DFT results

HSE gives ZnS (space group P63/mmc, No. 194) a calculated VBM–CBM gap of 2.56 eV. Experimentally, ZnS (β, F-43m) has a band gap of 3.6 eV (0 K).
r²SCAN predicts that BeP2 (space group P41212) (at 600 K) has a wavenumber below which vibrational modes carry 50% of the heat current of 92 cm-1 and a wavenumber below which vibrational modes carry 90% of the heat current of 164 cm-1.
r²SCAN predicts that Bi2Ru2O7 (space group Fd-3m, No. 227) has a bulk/shear modulus ratio of 2.18, a longitudinal speed of sound of 5.87 km s⁻¹, a transverse sound velocity of 3.13 km s⁻¹, a Debye sound velocity vD of 3.50 km s⁻¹, a Debye temperature of 449 K and a minimum lattice contribution to the thermal conductivity of 1.3 W/mK.
r2SCAN+rVV10 gives SbPoCl (space group P63mc, No. 186) a relaxation strain of the exfoliated layer of 0.0 %, a stacking period per layer in the parent crystal of 6.19 angstrom and a closest atomic contact between neighboring layers of 3.61 angstrom.
r²SCAN gives CoRhPd2As2 (space group P-4m2, No. 115) a Bader partial charge averaged over Co sites of 0.20 e, a Bader partial charge averaged over Rh sites of -0.25 e, a Bader partial charge averaged over Pd sites of 0.00 e and a Bader partial charge averaged over As sites of 0.03 e.
GW (G₀W₀@r2SCAN) gives Pb2(SO4)F2 (space group C2/c, No. 15) a calculated VBM–CBM gap of 6.20 eV.
r2SCAN+rVV10 gives Y2Zr3Ge4 (space group Pnma, No. 62) a V/N of 20.9 Å³/atom.
GGA-PBEsol predicts that AgCNSe (space group Pnnm, No. 58) ((010) in-plane biaxial strain of -2.4%) has an average electron effective mass of 0.50 mₑ.